Computed values

With r2SCAN, we obtain for cubic perovskite NbBaO3 in Pm-3m a phonon energy at which the cumulative resistivity at 77 K reaches 50% of its total of 21 meV. Calculations on Hg0.3125Zn0.4375Mg0.25S/AlAs0.1875P0.5625Sb0.25 on In0.5625Ga0.4375P(110) with HSE06 + SOC yield a barrier height for holes going from Hg0.3125Zn0.4375Mg0.25S to AlAs0.1875P0.5625Sb0.25 of -1.152 eV, a calculated band gap Eg of Hg0.3125Zn0.4375Mg0.25S of 2.137 eV and a calculated band gap Eg of AlAs0.1875P0.5625Sb0.25 of 1.569 eV. Calculations on GeMoO4 in C2/m with HSE06 yield a calculated minimum direct band gap of 1.70 eV and a theoretical density of 6.38 g/cm^3. With HSE06, we obtain for MgAg2P2S6 in C2/c a calculated energy gap of 3.56 eV. Calculations on CoCrI6 in C2/c with r2SCAN+U+rVV10 yield a mean atomic volume of 33.5 A^3/atom. With r2SCAN, we obtain for ZrTi2NiPd3As4 in Pm a number of 4d electrons per zirconium atom in filled states of 3.1, a zirconium 4d band centre (filled states only, Fermi level at zero) of -3.02 eV, a number of 3d electrons per titanium atom in filled states of 2.9, a titanium 3d band centre (filled states only, Fermi level at zero) of -2.20 eV, a number of 3d electrons per nickel atom in filled states of 8.9 and a nickel 3d band centre (filled states only, Fermi level at zero) of -2.06 eV. Calculations on non-crystalline (HfO2)0.582(TiO2)0.209(Ta2O5)0.099(ZrO2)0.11 with r2SCAN+rVV10 (remark: a learned potential made the glass) yield a mean Born charge of Hf of 5.18 e, a mean Born charge of O of -2.51 e, a mean Born charge of Ta of 5.89 e, a mean Born charge of Ti of 4.93 e and a mean Born charge of Zr of 5.19 e. Calculations on C6H6CeNO8S in P-1 with r2SCAN+rVV10 yield a Js of 0.049 T.